Simulation summary

Formula & Symmetry & Functional & Result \\
\hline
silver bismuth selenide (Ag$_{3}$BiSe$_{4}$) & C2/m, monoclinic & r²SCANh & cell volume V (Z = 2) 373.0 Å³; volume per atom 23.31 Å³ \\
YLuSe2F2 & R-3m & PBE & volume of the conventional unit cell (hexagonal axes, Z = 3) 377.5 Å³ \\
MgZrNi$_{4}$ intermetallic & F$\bar{4}$3m, cubic & r2SCAN & cell volume (24 atoms) 314.9 Å³ \\
iron selenide (Fe$_{2}$Se$_{3}$) & C2/m, monoclinic & r2SCAN & unit cell volume 512.8 Å³; number of formula units Z 4 \\
Sr2Pd3ZnGe4 & P-4m2 & r2SCAN & conventional cell volume (Z = 1) 198.3 Å³ \\
SnBaK4Se2Te2 & Pm & r²SCAN+rVV10+SOC & unit cell volume 430.8 Å³; number of formula units Z 1 \\
In$_{6}$GaN$_{2}$As$_{5}$ & R3m, rhombohedral & PBEsol & volume of the conventional unit cell (hexagonal axes, 42 atoms) 985.0 Å³ \\
Ag & - & SCC-DFTB (tight binding) & cell volume V (4 atoms) 77.04 Å³; volume per atom 19.26 Å³ \\